Calculated properties

Calculations on H₉ReSr [#194] with r2SCAN yield a hole mass (in the ab plane) of 1.2 m_e and a hole mass (along c) of 0.76 m_e.

Calculations on K4BiPu3O12 [P-1] with r2SCAN+U yield a net magnetic moment of 0.00 μB per atom.

Calculations on Bi₂CoHo₆ [#189] with r2SCAN+rVV10 yield a plasma frequency of 1.85 eV, a rms Fermi velocity of 2.51 ×10⁵ m/s, a resistivity times mean free path of 40.7 ×10⁻¹⁶ Ω m², a lowest plasma frequency of 1.39 eV, a highest plasma frequency of 2.54 eV and a resistivity times mean free path along best axis of 23.8 ×10⁻¹⁶ Ω m².

Calculations on Au₄Hf [#87] with PBEsol yield a bulk modulus of 177 GPa.

Calculations on Cs₃K₂O₆Os [#12] with r2SCAN yield a states at the Fermi level of 0.28 per eV per atom.

Calculations on BaSe₃ [#18] with r2SCAN+rVV10 yield an electron mass (along b) of 0.15 m_e, an electron mass (along c) of 0.47 m_e and an electron mass (along a) of 1.3 m_e.

With r2SCAN, we obtain for CaPt₄Si₄Y [#99] a nearest neighbours (Pt–Si) of 2.38 Å, a nearest neighbours (Y–Pt) of 3.17 Å and a nearest neighbours (Ca–Si) of 3.19 Å.

Calculations on hole transport in La₃O₁₄YZr₄ [#166] with HSE06 + SOC yield a Seebeck coefficient at 900 K (doping 1e+18 per cm³) of 820 μV/K, a Seebeck coefficient at 900 K (doping 1e+19 per cm³) of 622 μV/K, a Seebeck coefficient at 900 K (doping 1e+20 per cm³) of 423 μV/K and a Seebeck coefficient at 900 K (doping 1e+21 per cm³) of 224 μV/K.

Calculations on Ba₂Co₂LaO₈Ta [#123] with r2SCAN yield an energy above hull of 28 meV/atom, a cohesive energy of 6.17 eV/atom and a density of 7.33 g/cm³.

Calculations on RhZnZr₄ [#123] with r2SCAN yield a mean Bader charge (Zr) of 0.79 e, a mean Bader charge (Rh) of -1.72 e and a mean Bader charge (Zn) of -1.13 e.

With HSE06 + SOC, we obtain for electrons in BaCaSi [Pnma] a highest power factor over relaxation time (with a coefficient of at least 100 microvolt per K, 600 K) of 7.8 ×10¹⁰ W/(m K² s).

With SevenNet-l3i5 (machine-learned potential), we obtain for BaO₄Ru [#141] (remark: without LO-TO splitting) a highest zone-center phonon frequency of 824 cm⁻¹.

Calculations on C₆H₁₈Cr₂N₁₂ [#148] (+0.8% uniaxial deformation along [1-100]) with HSE06 yield a mean electron effective mass of 3.01 electron masses.

Calculations on B₁₀H₁₀Li₂ [#181] with r2SCAN yield a refractive indices for light polarised (across c) of 1.666 and a refractive indices for light polarised (along c) of 1.693.

With PET-OMAD-S (machine-learned potential), we obtain for ScZrRhCu [F-43m] (+0.75% biaxial strain in the (001) plane) an energy relative to the unstrained cell of 0.777 meV/atom and a mean in-plane stress, positive in tension of 1.025 GPa.

With HSE06, we obtain for PdSi64 [R-3m] a theoretical band gap with spin-orbit coupling of 0.92 eV.

With r2SCAN+rVV10, we obtain for C₈H₄₀N₄O₁₆P₄ [#14] an elastic constant (C44) of 12.3 GPa, an elastic constant (C55) of 9.9 GPa, an elastic constant (C66) of 10.7 GPa, an elastic constant (C15) of -3.5 GPa, an elastic constant (C25) of -1.6 GPa and an elastic constant (C35) of -1.4 GPa.

Calculations on the (112) surface of BaPdSn3 [I4mm] (ending in Pd over BaSn2) with r2SCAN yield a work function of 3.64 eV.

Calculations on Ba₃CdPd₃Si₂Zn₃ [#8] with PBEsol yield a mean distance from the Cd site to its 6 nearest neighbours of 2.656 Å.

Calculations on a Pr vacancy (V_Pr) in Cs₃PmPr₂S₆ [#12] with r2SCAN+rVV10 with HSE06 band edges (remark: further charges may be stable) yield a zero phonon line (electron capture at charge -2) of 1.51 eV, a relaxation energy (electron capture at charge -2) of 0.55 eV, a mean phonon energy (electron capture at charge -2) of 21 meV, a lower bound on the Huang Rhys factor (electron capture at charge -2) of 26.3, a classical barrier to nonradiative capture (electron capture at charge -2) of 0.43 eV and an emission peak if radiative (electron capture at charge -2) of 0.97 eV.

With r2SCAN, we obtain for orthorhombic CuTa2O6 [Pmmm] a bulk modulus of 195 GPa.

With HSE06, we obtain for CrNbF6 [I4/mmm] an electronic permittivity of 2.17, a refractive index of 1.47, a birefringence of 0.002, a reflectance below the gap of 0.036 and an electronic polarisability of 9.19 Å³ per formula unit.

With r2SCAN + SOC, we obtain for AsLiSr [#62] a undoped Seebeck coefficient (a, 900 K) of 248 μV/K, a undoped Seebeck coefficient (b, 900 K) of -383 μV/K and a undoped Seebeck coefficient (c, 900 K) of 115 μV/K.

Calculations on Cs3Nb2Cl9 [P63/mmc] with r2SCAN+rVV10 yield a net magnetic moment of 0.00 μB per atom.